DFT results

NiV2Se6 (C2/m), sheet, 1 layer | SG4 | density of states within about 0.2 eV of the Fermi energy: 0.319 states/eV per atom
AlRu2Mo, (110) thin film, thickness ~8 Å, Co replacing the outermost Ru atoms | hybrid DFT (HSE06) | density of states within about 0.2 eV of the Fermi energy: 0.385 states/eV per atom | spin polarization near the Fermi level: -17.18 % | max. atomic spin moment m_s: 1.841 μ_B
SrCaAuAg (Amm2) | DFT (r2SCAN) | density of states within about 0.2 eV of the Fermi energy: 0.582 states/eV per atom | average Fermi velocity: 4.972 10⁵ m/s | orientationally averaged unscreened plasma frequency: 4.347 eV | mean ρ_0 × λ over crystal directions: 16.05 10⁻¹⁶ Ω m²
orthorhombic InMgZr2 (Pmmm) | hybrid DFT (HSE06) | density of states within about 0.2 eV of the Fermi energy: 0.558 states/eV per atom | average Fermi velocity: 4.210 10⁵ m/s | Voigt–Reuss–Hill shear modulus: 42.91 GPa | E_VRH: 110.5 GPa | Hill-averaged Poisson ratio: 0.288 | longitudinal sound velocity v_l (polycrystalline): 4.852 km s⁻¹
tetragonal CdZn2LaMg (I-4m2) | rSCAN | density of states within about 0.2 eV of the Fermi energy: 0.770 states/eV per atom
orthorhombic AlWTi (Fmm2) | SOGGA | density of states within about 0.2 eV of the Fermi energy: 0.828 states/eV per atom
YAg2Ga2 (I4/mmm) | vdW-DF | density of states within about 0.2 eV of the Fermi energy: 0.527 states/eV per atom
cubic NbZr3N4 (Pm-3m) | hybrid DFT (HSE06) | density of states within about 0.2 eV of the Fermi energy: 0.313 states/eV per atom